First-principles data

compound & space group & method & remark & a-axis lattice thermal conductivity κ_lat at room temperature (r2SCAN+U, phonon BTE) [W/(m K)] & κ_lat,b (300 K, BTE, r²SCAN+U) [W/(m K)] & phonon thermal conductivity in the c direction at room temperature from the BTE with r2SCAN+U force constants [W/(m K)] & lattice thermal conductivity along the most conductive direction at room temperature (BTE, r2SCAN+U) [W/(m K)] & κl,avg (300 K, isotopically pure, BTE, r²SCAN+U) [W/(m K)] \\
\hline
ziesite (Cu2V2O7) & - & r²SCAN+U & without scattering by spins & 1.45 & 1.88 & 2.33 & 2.33 & 1.83 \\
Mg3Cr2O7 & Cmc21 & r²SCAN+U & without scattering by spins & 4.73 & 5.54 & 5.46 & 5.54 & 5.27 \\
cochromite (CoCr2O4) & - & r²SCAN+U & without scattering by spins & 54.15 & 54.15 & 54.15 & 54.15 & 54.59 \\